| Crystal | Theory | Remark | Hole barrier from the lower sheet into the upper [eV] |
|---|---|---|---|
| ZrS3 on GeH | r2SCAN+rVV10 with HSE06 band edges | unreliable, as it has next to no gap; this method failed a lab check: barrier for holes | 1.479 |
| HfSe2/PtS2 vdW heterojunction | r2SCAN+rVV10 with HSE06 band edges | this method failed a lab check: barrier for holes | -1.002 |